Formula & Symmetry & Case & Method & Result & experimental value \\
\hline
Ga$_{2}$SiS & I$\bar{4}$2d, No. 122 & - & a learned potential, harmonic, on a structure that the potential relaxed and DFT didn't & MLIP ratio of the top to the bottom of the first phonon gap (1 if gapless) 1.17; MLIP zero-point energy E$_{ZPE}$ 42.5 meV atom⁻¹; vibrational entropy at 298 K from a machine-learning potential 113.2 J/(mol K) & - \\
Cu$_{2}$Se$_{3}$ & P2/m, No. 10 & - & PET-MAD, harmonic, on a structure that the potential relaxed and DFT didn't & MLIP ratio of the top to the bottom of the first phonon gap (1 if gapless) 1.06; MLIP zero-point energy E$_{ZPE}$ 26.4 meV atom⁻¹; vibrational entropy at 298 K from a machine-learning potential 191.0 J/(mol K) & - \\
SnSi2O5 & C2 & - & PET-MAD, harmonic, on a structure that the potential relaxed and DFT didn't & MLIP ratio of the top to the bottom of the first phonon gap (1 if gapless) 1.01; MLIP zero-point energy E$_{ZPE}$ 86.8 meV atom⁻¹; vibrational entropy at 298 K from a machine-learning potential 145.6 J/(mol K) & - \\
ScCu$_{5}$O$_{4}$ & Pmma, No. 51 & - & PET-MAD, harmonic, on a structure that the potential relaxed and DFT didn't & MLIP ratio of the top to the bottom of the first phonon gap (1 if gapless) 1; MLIP zero-point energy E$_{ZPE}$ 54.8 meV atom⁻¹; vibrational entropy at 298 K from a machine-learning potential 287 J/(mol K) & - \\
Ag4PtSe3 & P-3 & - & PET-MAD, harmonic, on a structure that the potential relaxed and DFT didn't & MLIP ratio of the top to the bottom of the first phonon gap (1 if gapless) 1; MLIP zero-point energy E$_{ZPE}$ 22.6 meV atom⁻¹; vibrational entropy at 298 K from a machine-learning potential 335.2 J/(mol K) & - \\
Ga$_{2}$Pt$_{2}$Te$_{5}$ & C2/m, No. 12 & - & PET-MAD, harmonic, on a structure that the potential relaxed and DFT didn't & MLIP ratio of the top to the bottom of the first phonon gap (1 if gapless) 1.32; MLIP zero-point energy E$_{ZPE}$ 22.3 meV atom⁻¹; vibrational entropy at 298 K from a machine-learning potential 380.7 J/(mol K) & - \\
Ir$_{2}$CuO$_{5}$ & Pc, No. 7 & - & PET-OMat, harmonic, on a structure that the potential relaxed and DFT didn't & MLIP ratio of the top to the bottom of the first phonon gap (1 if gapless) 1; MLIP zero-point energy E$_{ZPE}$ 70.3 meV atom⁻¹; vibrational entropy at 298 K from a machine-learning potential 147.2 J/(mol K) & - \\
InGaPb2 & P4/nmm & - & a learned potential, harmonic, on a structure that the potential relaxed and DFT didn't & MLIP ratio of the top to the bottom of the first phonon gap (1 if gapless) 1; MLIP zero-point energy E$_{ZPE}$ 11.1 meV atom⁻¹; vibrational entropy at 298 K from a machine-learning potential 239.6 J/(mol K) & - \\
calcium chromite (CaCr2O4) & P2$_{1}$/m, No. 11 & - & a learned potential, harmonic, on a structure that the potential relaxed and DFT didn't & MLIP ratio of the top to the bottom of the first phonon gap (1 if gapless) 1.07; MLIP zero-point energy E$_{ZPE}$ 73.7 meV atom⁻¹; vibrational entropy at 298 K from a machine-learning potential 105.7 J/(mol K) & CaCr2O4 (orthorhombic): standard entropy 121 J/(mol K) \\
Nb$_{4}$Si & P4/nbm, No. 125 & - & PET-MAD, harmonic, on a structure that the potential relaxed and DFT didn't & MLIP ratio of the top to the bottom of the first phonon gap (1 if gapless) 1.15; MLIP zero-point energy E$_{ZPE}$ 35.7 meV atom⁻¹; vibrational entropy at 298 K from a machine-learning potential 154.0 J/(mol K) & - \\
SnCuW$_{2}$ & P3, No. 143 & - & PET-MAD, harmonic, on a structure that the potential relaxed and DFT didn't & MLIP ratio of the top to the bottom of the first phonon gap (1 if gapless) 1.05; MLIP zero-point energy E$_{ZPE}$ 26.3 meV atom⁻¹; vibrational entropy at 298 K from a machine-learning potential 149.2 J/(mol K) & - \\
Cd$_{12}$Mg$_{5}$Sr$_{7}$As$_{16}$ & Cm, No. 8 & element: Mg & a learned potential, harmonic, on a structure that the potential relaxed and DFT didn't & MLIP ratio of the top to the bottom of the first phonon gap (1 if gapless) 1.07; MLIP zero-point energy E$_{ZPE}$ 25.0 meV atom⁻¹; vibrational entropy at 298 K from a machine-learning potential 1564 J/(mol K); Mg-projected average phonon frequency ⟨ω⟩ (ML potential) 196 cm-1; single-axis rms vibrational amplitude of magnesium at 298 K with a machine learning interatomic potential 0.192 angstrom & - \\